Computed values

Task: estimate the r2SCAN+rVV10 result for CsNaAgSeCl in Cmc2₁, No. 36.
Answer: unit-cell volume 584.0 Å³ and number of atoms in the cell 20

Task: estimate the DFT-LDA result for Sr₂PbTiO₆ in Fm3̄m, No. 225.
Answer: unit cell volume (Z = 4) 526.5 Å³

Q: What does PET-MAD-S 1.6 (machine-learned potential) give for LaCuAs2 in R-3m?
A: The cell volume (hexagonal axes) is 249.9 Å³ and the number of atoms in the cell is 12.

Task: estimate the PBE+D3(BJ) result for NbPtSe₄ in P2/m, No. 10.
Answer: cell volume 128.3 Å³ and number of atoms in the cell 6

Task: estimate the r2SCAN+rVV10 result for Sr₄GeBr₄ in C2/m, No. 12.
Answer: conventional cell volume (18 atoms) 639.7 Å³

Task: estimate the DFT-LDA result for Ca2HgZnS4 in R3m.
Answer: unit-cell volume (hexagonal axes, 24 atoms) 603.2 Å³

Task: estimate the DFT (PBEsol) result for ZrMnRhGe in F4̄3m, No. 216.
Answer: cell volume (Z = 4) 229.5 Å³ and volume per atom 14.35 Å³

Task: estimate the DFT (r2SCAN) result for HfTa₂Co₉ in P3̄m1, No. 164.
Answer: cell volume V 145.3 Å³ and number of formula units Z 1